Calculated properties

Q: What does r²SCAN give for Sr2Ni4GeAs3 (P-4m2)?
A: The bulk modulus B<sub>0</sub> is 99 GPa.

Q: What does r²SCAN with HSE06 band edges give for Sm on Ca's site in CaInF5 (C2/c) (in the growth that favours it most)?
A: The formation energy with the Fermi level at midgap is -1.19 eV.

Task: estimate the r²SCAN+rVV10 result for CsSnIF2 (Pm).
Answer: hole effective mass at 15° from the c axis 0.73 m_0, hole effective mass along [010] 0.93 m_0 and hole effective mass at 15° from the a* axis 4.6 m_0

Q: What does r²SCAN give for CsKAl2O4 (Pca21)?
A: The magnetic moment is 0.00 Bohr magnetons per atom.

Q: What does r²SCAN give for Sc<sub>5</sub>IrCu<sub>4</sub> (P4/mmm, #123)?
A: The volume-specific absorption cross-section σ<sub>abs</sub>/V of a small sphere in H₂O (400–700 nm) is 24 μm²/μm³ and the volume-specific absorption cross-section σ<sub>abs</sub>/V of a small sphere in H₂O (700–1350 nm) is 8.2 μm²/μm³.

Q: What does HSE06 with spin–orbit coupling give for n-type carriers in Ba<sub>2</sub>CuScO<sub>4</sub> (P4/mmm, #123)?
A: The Seebeck coefficient at 900 K and a carrier concentration of 1e+18 cm⁻³ is -746 uV/K, the Seebeck coefficient at 900 K and a carrier concentration of 1e+19 cm⁻³ is -548 uV/K, the Seebeck coefficient at 900 K and a carrier concentration of 1e+20 cm⁻³ is -351 uV/K and the Seebeck coefficient at 900 K and a carrier concentration of 1e+21 cm⁻³ is -163 uV/K.

Q: What does r²SCAN give for ScRuGa (P-62m, #189)?
A: The imaginary part of the dielectric constant due to interband transitions at 0.5 eV is 65, the imaginary part of the dielectric constant due to interband transitions at 0.75 eV is 59, the imaginary part of the dielectric constant due to interband transitions at 1 eV is 48, the imaginary part of the dielectric constant due to interband transitions at 1.25 eV is 29, the imaginary part of the dielectric constant due to interband transitions at 1.5 eV is 24 and the imaginary part of the dielectric constant due to interband transitions at 2 eV is 23.

Q: What does GGA-PBEsol give for Al<sub>2</sub>Ga<sub>2</sub>SbAs<sub>3</sub> (Pmm2, #25) (remark: without LO-TO splitting)?
A: The maximum zone-center phonon frequency (no LO-TO splitting) is 368 cm^-1.